Computed values

Task: estimate the r2SCAN+rVV10 result for Sc5Sb4Te (space group I4/m, No. 87).
Answer: wavenumber shift per unit pressure of the highest-lying mode 6.0 cm-1/GPa, Gruneisen parameter of the highest phonon mode 1.95, minimum of −∂ln ωi/∂ln V over modes with ωi ≥ 50 cm-1 -0.2 and B0 72 GPa

Q: What does r2SCAN+rVV10 give for MnRhSe4 (space group P2/m, No. 10)?
A: The theoretical energy band gap is 0.00 eV.

Q: What does DFT-r2SCAN give for MgTiPtZn (space group F-43m, No. 216)?
A: The Ti 3d partial density of states at the Fermi level per eV per Ti atom is 1.33, the Pt 5d partial density of states at the Fermi level per eV per Pt atom is 0.18 and the Zn 3d partial density of states at the Fermi level per eV per Zn atom is 0.017.

Task: estimate the r2SCAN+SOC result for holes in MgHg2CdTe4 (space group I-42m) (remark: The undoped crystal's own electrons and holes change the coefficient by 10 μV/K or more up to 10¹⁸ per cm³ at 600 K and up to 10¹⁹ at 900 K, and the second set's often at heavier doping and lower temperature too. Those values, of which some even have their sign reversed, hang on the gap, and on giving electrons and holes the same relaxation time. r2SCAN usually makes a gap too narrow. HSE06 gives these bands a gap of 0.85 eV).
Answer: maximum S²σ/τ at 300 K 5.7 ×10¹⁰ W/(m K² s), maximum S²σ/τ at 600 K 16 ×10¹⁰ W/(m K² s) and maximum S²σ/τ at 900 K 31 ×10¹⁰ W/(m K² s)

Task: estimate the DFT-r2SCAN result for LaMg3Ag (space group Pnma, No. 62).
Answer: Vzz(La) -7.30 ×10²¹ V/m², EFG asymmetry parameter η at the La site 0.96, La quadrupolar coupling magnitude 36.4 MHz and highest nuclear quadrupole resonance frequency of lanthanum 7.02 MHz

Q: What does DFT-r2SCAN give for the Y4PdCu2Zn(11-20) surface (space group R-3m, No. 166) (12.2 Å film)?
A: The surface energy per unit area is 1.16 J m-2.

Q: What does DFT-r2SCAN give for CaPb2WO6 (space group C2/m, No. 12)?
A: The minimum optical phonon frequency ω_min at the Γ point (imaginary modes negative) is -26.42 1/cm.

Task: estimate the PBE0 result for lithium chloride (space group P42/mnm, No. 136).
Answer: theoretical energy band gap 8.01 eV
When LiCl (Fm-3m) is measured, the band gap is 9.5 eV (approximate, exciton absorption not clearly separated, optical absorption).

Task: estimate the r2SCAN+U result for Mn2FeTi3(PO4)6 (space group R3, No. 146).
Answer: magnetisation μ0M 0.36 T

Task: estimate the DFT-r2SCAN result for CaNb4O6 (space group P4/mmm, No. 123).
Answer: CIELAB lightness L* 72, CIELAB a* -6, CIELAB b* (+ yellow, − blue) 13 and C* 14

Task: estimate the DFT-r2SCAN result for LaNi3Ge2 (space group Imma, No. 74).
Answer: shear modulus μ 53 GPa and E-modulus 139 GPa

Q: What does DFT-r2SCAN give for Ta4Mo3 (space group P6/mmm, No. 191)?
A: The theoretical energy band gap is 0.00 eV.